| crystal | space group | method | remark | result |
|---|---|---|---|---|
| RuCoNi2 | #8 | MACE-MPA-0 (machine-learned potential) | - | volume of the conventional unit cell 95.12 Å³; number of formula units Z 2 |
| Hg6S5Se | #12 | GGA-PBE | - | volume of the conventional unit cell 532.9 Å³; number of formula units Z 2 |
| ZrMo2O8 | P-3m1 | optB88-vdW | doubtful: it relaxed to a cell whose proportions differ from the given one's by over 8% | volume of the conventional unit cell 162.7 Å³; number of atoms in the cell 11; volume per atom 14.79 Å³ |
| ordered InSe0.25S0.75 | #8 | SCAN+rVV10 | doubtful: the cell isn't fully relaxed | volume of the conventional unit cell 435.0 Å³; number of atoms in the cell 16 |
| SrCaBr2 | #166 | MACE-MPA-0 (machine-learned potential) | - | volume of the conventional unit cell (hexagonal axes) 462.0 Å³; number of formula units Z 3 |
| lithium metatantalate | #62 | r²SCAN | - | volume of the conventional unit cell (Z = 4) 202.8 Å³; volume per atom 10.14 Å³ |
| ZnFeAl2Te6 | #1 | r2SCAN+rVV10 | - | volume of the conventional unit cell 594.2 Å³; number of atoms in the cell 20 |
| InGaAlP3 | Cm | PBE+D3 | - | volume of the conventional unit cell 541.2 Å³; number of atoms in the cell 24; volume per atom 22.55 Å³ |